When Na3NpO4(O2) in #14 is calculated with r2SCAN shifted to the HSE06 gap, the refractive index at 589 nm (at 6° from c) is 1.93, the refractive index at 589 nm (along b) is 1.94 and the refractive index at 589 nm (nearly perpendicular to the bc plane) is 2.00. We ran r2SCAN+rVV10 shifted to the HSE06 gap on Tl3La3NpS8 in R-3m and found that its refractive index at 589 nm (across c) is 2.58 and its refractive index at 589 nm (along c) is 2.52. When RbCaCl3 (rubidium calcium chloride) in #140 is calculated with r2SCAN+rVV10 shifted to the HSE06 gap, the refractive index at 589 nm (across c) is 1.65 and the refractive index at 589 nm (along c) is 1.66. We ran r2SCAN shifted to the HSE06 gap on Sr2AlTiS5 in #36 and found that its refractive index at 589 nm (along a) is 2.40, its refractive index at 589 nm (along b) is 2.29 and its refractive index at 589 nm (along c) is 2.23. We ran r2SCAN+rVV10 shifted to the HSE06 gap on C18H22N4O6 in #2 and found that its refractive index at 589 nm (at 52° from b) is 1.50, its refractive index at 589 nm (at 30° from a) is 1.80 and its refractive index at 589 nm (at 37° from c) is 1.85. When Pa3IBr7 in P3m1 is calculated with r2SCAN+rVV10 shifted to the HSE06 gap, the refractive index at 589 nm (across c) is 1.89 and the refractive index at 589 nm (along c) is 2.49. We ran r2SCAN+rVV10 shifted to the HSE06 gap on ordered CdSe0.8S0.2 in #156 and found that its refractive index at 589 nm (across c) is 2.62 and its refractive index at 589 nm (along c) is 2.68. We ran r2SCAN shifted to the HSE06 gap on BaTaN2 in Cmce and found that its refractive index at 589 nm (along a) is 2.31, its refractive index at 589 nm (along b) is 2.45 and its refractive index at 589 nm (along c) is 0.92. When CaThSi2O7 in #5 is calculated with r2SCAN shifted to the HSE06 gap, the refractive index at 589 nm (at 8° from c) is 1.70, the refractive index at 589 nm (along b) is 1.74 and the refractive index at 589 nm (nearly perpendicular to the bc plane) is 1.74. We ran r2SCAN+U+rVV10 shifted to the HSE06 gap on K2NaMnBr5 in #36 and found that its refractive index at 589 nm (along a) is 1.76, its refractive index at 589 nm (along b) is 1.79 and its refractive index at 589 nm (along c) is 1.78. We ran r2SCAN+rVV10 shifted to the HSE06 gap on CsCeMnSe3 in #63 and found that its refractive index at 589 nm (along a) is 2.21, its refractive index at 589 nm (along b) is 2.06 and its refractive index at 589 nm (along c) is 2.22. When C10H8N2OS2 in #2 is calculated with r2SCAN+rVV10 shifted to the HSE06 gap, the refractive index at 589 nm (at 22° from b) is 1.61, the refractive index at 589 nm (at 31° from c) is 2.16 and the refractive index at 589 nm (at 29° from a) is 2.30. When YAuSe2 in #113 is calculated with r2SCAN shifted to the HSE06 gap, the refractive index at 589 nm (across c) is 3.53 and the refractive index at 589 nm (along c) is 3.35. When CsNiTiOF5 in Imma is calculated with r2SCAN+U shifted to the HSE06 gap, the refractive index at 589 nm (along a) is 1.90, the refractive index at 589 nm (along b) is 1.61 and the refractive index at 589 nm (along c) is 1.62. We ran r2SCAN+rVV10 shifted to the HSE06 gap on Sr2Ag2USe5 in C2/m and found that its refractive index at 589 nm (at 18° from c) is 2.72, its refractive index at 589 nm (at 49° from a) is 2.85 and its refractive index at 589 nm (along b) is 3.26. When CsCuFe2Cl8 in C2/m is calculated with r2SCAN+U+rVV10 shifted to the HSE06 gap, the refractive index at 589 nm (along b) is 1.41, the refractive index at 589 nm (at 22° from c) is 1.87 and the refractive index at 589 nm (at 44° from a) is 2.07. When Sr(NO2)2(H2O) (phase not stated) is measured, the refractive index is 1.588 (at 589 nm). When Sr(NO2)2·H2O in #4 is calculated with r2SCAN shifted to the HSE06 gap, the refractive index at 589 nm (at 27° from c) is 1.57, the refractive index at 589 nm (along b) is 1.60 and the refractive index at 589 nm (at 18° from a) is 1.65. When ordered SiSe0.5S1.5 in #8 is calculated with r2SCAN+rVV10 shifted to the HSE06 gap, the refractive index at 589 nm (at 17° from a) is 2.07, the refractive index at 589 nm (at 47° from c) is 2.15 and the refractive index at 589 nm (along b) is 2.33. We ran r2SCAN+rVV10 shifted to the HSE06 gap on RhSe6Cl3 in #167 and found that its refractive index at 589 nm (across c) is 3.42 and its refractive index at 589 nm (along c) is 3.68. We ran r2SCAN shifted to the HSE06 gap on CaBiGa2O6 in R3 and found that its refractive index at 589 nm (across c) is 2.89 and its refractive index at 589 nm (along c) is 1.97. When KCm2NbO6 in #12 is calculated with r2SCAN shifted to the HSE06 gap, the refractive index at 589 nm (at 26° from c) is 2.05, the refractive index at 589 nm (at 10° from a) is 2.07 and the refractive index at 589 nm (along b) is 2.07. When AgAs2O6 in #15 is calculated with r2SCAN shifted to the HSE06 gap, the refractive index at 589 nm (along b) is 2.55, the refractive index at 589 nm (at 4° from c) is 2.62 and the refractive index at 589 nm (nearly perpendicular to the bc plane) is 2.84. We ran r2SCAN shifted to the HSE06 gap+SOC on Ba2BiGa11O20 in #8 and found that its refractive index at 589 nm (along b) is 1.88, its refractive index at 589 nm (at 34° from a) is 1.88 and its refractive index at 589 nm (at 52° from c) is 1.90. We ran r2SCAN+rVV10 shifted to the HSE06 gap on RbCu2ICl2 in #11 and found that its refractive index at 589 nm (at 36° from c) is 1.97, its refractive index at 589 nm (along b) is 1.98 and its refractive index at 589 nm (at 15° from a) is 2.05. We ran r2SCAN shifted to the HSE06 gap on Ra2Pb3O8 in #12 and found that its refractive index at 589 nm (along a) is 2.11, its refractive index at 589 nm (along b) is 2.17 and its refractive index at 589 nm (perpendicular to the ab plane) is 2.17. When La2Nd2O4Se3 in #38 is calculated with r2SCAN shifted to the HSE06 gap, the refractive index at 589 nm (along a) is 4.50, the refractive index at 589 nm (along b) is 2.40 and the refractive index at 589 nm (along c) is 2.31. When NaBi(CO3)2 in C2/c is calculated with r2SCAN shifted to the HSE06 gap+SOC, the refractive index at 589 nm (at 25° from c) is 1.75, the refractive index at 589 nm (along b) is 1.95 and the refractive index at 589 nm (at 44° from a) is 2.01. When CsTl2SbBr6 in #146 is calculated with r2SCAN+rVV10 shifted to the HSE06 gap, the refractive index at 589 nm (across c) is 2.18 and the refractive index at 589 nm (along c) is 2.16. We ran r2SCAN+U shifted to the HSE06 gap on NaBaCrF6 in P312 and found that its refractive index at 589 nm (across c) is 1.45 and its refractive index at 589 nm (along c) is 1.46. We ran r2SCAN shifted to the HSE06 gap on LiMgN (lithium magnesium nitride) in #62 and found that its refractive index at 589 nm (along a) is 2.19, its refractive index at 589 nm (along b) is 2.13 and its refractive index at 589 nm (along c) is 2.15. We ran r2SCAN+rVV10 shifted to the HSE06 gap on AlSe (aluminum monoselenide) in #187 and found that its refractive index at 589 nm (across c) is 2.74 and its refractive index at 589 nm (along c) is 2.58. We ran r2SCAN shifted to the HSE06 gap on RuTa2O7F in Cmmm and found that its refractive index at 589 nm (along a) is 2.33, its refractive index at 589 nm (along b) is 2.42 and its refractive index at 589 nm (along c) is 4.16.